First-principles data

crystal	symmetry	method	result
sodium lutetium sulfide	R-3m, #166	GGA-PBEsol	unit cell volume (hexagonal axes) 253.5 Å³; number of atoms in the cell 12
VPtSe2Te2	P2/m	PBE+D3(BJ)	unit cell volume 135.7 Å³; number of formula units Z 1
Zr2AgZn	Pmm2, #25	PET-MAD-S 1.6 (machine-learned potential)	unit cell volume (4 atoms) 77.45 Å³
KZnSb	P63/mmc, #194	r²SCAN+rVV10	unit cell volume 181.9 Å³; number of formula units Z 2
LuNiSn4	Cmmm	GGA-PBE	unit cell volume 555.8 Å³; number of formula units Z 4
NiAs-type aluminum arsenide	-	r²SCAN	unit cell volume (Z = 2) 72.25 Å³
CdSn7O8	Pmm2, #25	rVV10	unit cell volume (16 atoms) 294.9 Å³; volume per atom 18.43 Å³
nickel(II) oxide	Fm-3m, #225	GGA-PBE	unit cell volume (8 atoms) 74.80 Å³; volume per atom 9.349 Å³
Sc2SiSe	R-3m, #166	PET-OMat-S (machine-learned potential)	unit cell volume (hexagonal axes) 248.0 Å³; number of atoms in the cell 12
HfZrS	Imm2, #44	r²SCAN	unit cell volume 476.0 Å³; number of atoms in the cell 24; volume per atom 19.83 Å³
GaAl5PAs5	P3m1, #156	PET-OMAD-S (machine-learned potential)	unit cell volume (12 atoms) 269.4 Å³; volume per atom 22.45 Å³
Sc2Cr2Se3S3	R3, #146	r²SCAN+rVV10	unit cell volume (hexagonal axes) 610.2 Å³; number of formula units Z 3
Mg3SSeTe	P3m1, #156	PET-OMat-S+D3(BJ) (machine-learned potential)	unit cell volume 320.9 Å³; number of formula units Z 2
Ti6Si2P	P-62m, #189	PET-OMat-S (machine-learned potential)	unit cell volume 138.5 Å³; number of formula units Z 1
ZrNb2Sn	P42/mmc, #131	r²SCAN	unit cell volume 158.0 Å³; number of formula units Z 2
Ti4TaC4	I4/m	HSE	unit cell volume 202.9 Å³; number of formula units Z 2